Simulation summary

orthorhombic LaZn2Sb2 [Cmcm] by r2SCAN => V_zz(La) 4.79 ×10²¹ V/m², EFG asymmetry (La) 0.01, magnitude of the La quadrupole coupling constant 23.8 MHz, highest NQR transition frequency for La 5.11 MHz
TaRhCu [Imm2] by r2SCAN => V_zz(Cu) 0.14 ×10²¹ V/m², EFG asymmetry (Cu) 0.15, magnitude of the Cu quadrupole coupling constant 0.757 MHz, highest NQR transition frequency for Cu 0.380 MHz
monoclinic Mg2Ag4ZnGa2 [C2/m] by r2SCAN => V_zz(Mg) -0.25 ×10²¹ V/m², EFG asymmetry (Mg) 0.21, magnitude of the Mg quadrupole coupling constant 1.21 MHz, highest NQR transition frequency for Mg 0.359 MHz, V_zz(Zn) -4.08 ×10²¹ V/m², EFG asymmetry (Zn) 0.14
trigonal RbInSiO4 [P31c] by r2SCAN => V_zz(Rb) -4.34 ×10²¹ V/m², EFG asymmetry (Rb) 0.00, magnitude of the Rb quadrupole coupling constant 14.0 MHz, highest NQR transition frequency for Rb 7.01 MHz, V_zz(In) 4.59 ×10²¹ V/m², EFG asymmetry (In) 0.00
orthorhombic ordered NbW1.5Mo1.5 [Immm] by r2SCAN => V_zz(Nb) 2.14 ×10²¹ V/m², EFG asymmetry (Nb) 0.04, magnitude of the Nb quadrupole coupling constant 16.5 MHz, highest NQR transition frequency for Nb 2.76 MHz
AcCrOsO6 [P312] by r²SCAN+U => V_zz(O) 4.61 ×10²¹ V/m², EFG asymmetry (O) 0.56, magnitude of the O quadrupole coupling constant 2.85 MHz, highest NQR transition frequency for O 0.811 MHz
C10H6AgNO2 [C2/c] by r²SCAN+rVV10 => V_zz(Ag) 15.4 ×10²¹ V/m², EFG asymmetry (Ag) 0.41, V_zz(N) -7.54 ×10²¹ V/m², EFG asymmetry (N) 0.16, magnitude of the N quadrupole coupling constant 3.73 MHz, highest NQR transition frequency for N 2.94 MHz
tetragonal Cu4Al [I4/m] by r2SCAN => V_zz(Cu) -1.51 ×10²¹ V/m², EFG asymmetry (Cu) 0.96, magnitude of the Cu quadrupole coupling constant 8.05 MHz, highest NQR transition frequency for Cu 4.60 MHz, V_zz(Al) 0.27 ×10²¹ V/m², EFG asymmetry (Al) 0.00
orthorhombic RbPbSb [Pnma] by r²SCAN+rVV10 => V_zz(Sb) -14.1 ×10²¹ V/m², EFG asymmetry (Sb) 0.39, magnitude of the Sb quadrupole coupling constant 185 MHz, highest NQR transition frequency for Sb 54.0 MHz
tetragonal PbO [I4/m] by r²SCAN+rVV10 => V_zz(Pb) -20.4 ×10²¹ V/m², EFG asymmetry (Pb) 0.60, V_zz(O) -7.34 ×10²¹ V/m², EFG asymmetry (O) 0.03, magnitude of the O quadrupole coupling constant 4.54 MHz, highest NQR transition frequency for O 1.36 MHz
orthorhombic CuScGeTe3 [Cmcm] by r²SCAN+rVV10 => V_zz(Cu) 1.47 ×10²¹ V/m², EFG asymmetry (Cu) 0.07, magnitude of the Cu quadrupole coupling constant 7.84 MHz, highest NQR transition frequency for Cu 3.92 MHz, V_zz(Sc) -1.29 ×10²¹ V/m², EFG asymmetry (Sc) 0.81
tetragonal Ca2MnPt3Ge4 [P-4m2] by r2SCAN => V_zz(Ca) 0.99 ×10²¹ V/m², EFG asymmetry (Ca) 0.04, magnitude of the Ca quadrupole coupling constant 0.979 MHz, highest NQR transition frequency for Ca 0.210 MHz, V_zz(Mn) 1.55 ×10²¹ V/m², EFG asymmetry (Mn) 0.00
orthorhombic TaMoRhPt [Pmmm] by r2SCAN => V_zz(Rh) -2.15 ×10²¹ V/m²
C8H6BrNS [P212121] by r²SCAN+rVV10 => V_zz(N) -7.46 ×10²¹ V/m², EFG asymmetry (N) 0.20, magnitude of the N quadrupole coupling constant 3.69 MHz, highest NQR transition frequency for N 2.95 MHz, V_zz(S) 16.5 ×10²¹ V/m², EFG asymmetry (S) 0.67
orthorhombic Ca2ZnSn [Amm2] by r2SCAN => V_zz(Zn) 4.92 ×10²¹ V/m², EFG asymmetry (Zn) 0.48, magnitude of the Zn quadrupole coupling constant 14.5 MHz, highest NQR transition frequency for Zn 4.17 MHz, V_zz(Sn) 7.97 ×10²¹ V/m², EFG asymmetry (Sn) 0.68
tetragonal Pd4Cu3Sn [P4/mmm] by r2SCAN => V_zz(Pd) 3.17 ×10²¹ V/m², EFG asymmetry (Pd) 0.62, magnitude of the Pd quadrupole coupling constant 50.6 MHz, highest NQR transition frequency for Pd 14.3 MHz, V_zz(Sn) 2.37 ×10²¹ V/m², EFG asymmetry (Sn) 0.00
monoclinic K2CeMgSe4 [P2/m] by r²SCAN+rVV10 => V_zz(Ce) -6.02 ×10²¹ V/m², EFG asymmetry (Ce) 0.99, V_zz(Mg) -0.28 ×10²¹ V/m², EFG asymmetry (Mg) 0.54, magnitude of the Mg quadrupole coupling constant 1.34 MHz, highest NQR transition frequency for Mg 0.383 MHz
Ca2CeH8 [Immm] by r2SCAN => V_zz(Ca) 0.85 ×10²¹ V/m², EFG asymmetry (Ca) 0.18, magnitude of the Ca quadrupole coupling constant 0.843 MHz, highest NQR transition frequency for Ca 0.180 MHz, V_zz(Ce) 6.67 ×10²¹ V/m², EFG asymmetry (Ce) 0.41
orthorhombic Sc2NiAl [Pmm2] by r2SCAN => V_zz(Ni) 2.90 ×10²¹ V/m², EFG asymmetry (Ni) 0.99, magnitude of the Ni quadrupole coupling constant 11.4 MHz, highest NQR transition frequency for Ni 6.53 MHz, V_zz(Al) 1.16 ×10²¹ V/m², EFG asymmetry (Al) 0.25
tetragonal Ru2CrGa [P4/mmm] by r2SCAN => V_zz(Ru) -2.15 ×10²¹ V/m², EFG asymmetry (Ru) 0.13, magnitude of the Ru quadrupole coupling constant 23.9 MHz, highest NQR transition frequency for Ru 7.14 MHz, V_zz(Cr) -2.14 ×10²¹ V/m², EFG asymmetry (Cr) 0.36
tetragonal Ca2Pt4Ge3Bi [P-4m2] by r2SCAN => V_zz(Ca) 1.02 ×10²¹ V/m², EFG asymmetry (Ca) 0.27, magnitude of the Ca quadrupole coupling constant 1.00 MHz, highest NQR transition frequency for Ca 0.213 MHz, V_zz(Bi) -33.1 ×10²¹ V/m², EFG asymmetry (Bi) 0.00
Y3ScSb4 [Cmmm] by r²SCAN+rVV10 => V_zz(Sc) -0.04 ×10²¹ V/m²
monoclinic Ni2GaSe2S [Cc] by r2SCAN => V_zz(Ga) -2.47 ×10²¹ V/m², EFG asymmetry (Ga) 0.88, magnitude of the Ga quadrupole coupling constant 10.2 MHz, highest NQR transition frequency for Ga 5.74 MHz, V_zz(S) 5.10 ×10²¹ V/m², EFG asymmetry (S) 0.82
triclinic Lu(ClO4)3·3H2O [P-1] by r²SCAN+rVV10 => V_zz(Lu) 12.8 ×10²¹ V/m², EFG asymmetry (Lu) 0.86, magnitude of the Lu quadrupole coupling constant 1079 MHz, highest NQR transition frequency for Lu 213 MHz
C17H13FO4S [P-1] by r²SCAN+rVV10 => V_zz(S) -19.1 ×10²¹ V/m², EFG asymmetry (S) 0.25, magnitude of the S quadrupole coupling constant 32.0 MHz, highest NQR transition frequency for S 16.2 MHz, V_zz(F) 27.0 ×10²¹ V/m², EFG asymmetry (F) 0.17
tetragonal K3SeF7 [P4/mbm] by r2SCAN => V_zz(Se) -0.82 ×10²¹ V/m², EFG asymmetry (Se) 0.45
AgPd2AuO4 [P2/m] by r2SCAN => V_zz(Ag) -11.9 ×10²¹ V/m², EFG asymmetry (Ag) 0.51
Sc4InSnN2 [P-6m2] by r2SCAN => V_zz(In) -28.9 ×10²¹ V/m², EFG asymmetry (In) 0.00, magnitude of the In quadrupole coupling constant 539 MHz, highest NQR transition frequency for In 89.8 MHz, V_zz(Sn) -33.2 ×10²¹ V/m², EFG asymmetry (Sn) 0.00
hexagonal LaNiPdGa [P-6m2] by r2SCAN => V_zz(Ni) 3.93 ×10²¹ V/m², EFG asymmetry (Ni) 0.00, magnitude of the Ni quadrupole coupling constant 15.4 MHz, highest NQR transition frequency for Ni 7.70 MHz, V_zz(Pd) 11.3 ×10²¹ V/m², EFG asymmetry (Pd) 0.00
orthorhombic YNiGe2 [Cmcm] by r2SCAN => V_zz(Y) 2.77 ×10²¹ V/m², EFG asymmetry (Y) 0.30, V_zz(Ni) -1.11 ×10²¹ V/m², EFG asymmetry (Ni) 0.30, magnitude of the Ni quadrupole coupling constant 4.34 MHz, highest NQR transition frequency for Ni 2.20 MHz
monoclinic La2Au2Ga3 [C2/m] by r2SCAN => V_zz(La) 4.66 ×10²¹ V/m², EFG asymmetry (La) 0.46, magnitude of the La quadrupole coupling constant 23.2 MHz, highest NQR transition frequency for La 4.86 MHz
orthorhombic (O2)Bi2F6 [Cmce] by r²SCAN+rVV10 => V_zz(Bi) -40.2 ×10²¹ V/m², EFG asymmetry (Bi) 0.22, magnitude of the Bi quadrupole coupling constant 411 MHz, highest NQR transition frequency for Bi 68.2 MHz, V_zz(O) 14.1 ×10²¹ V/m², EFG asymmetry (O) 0.09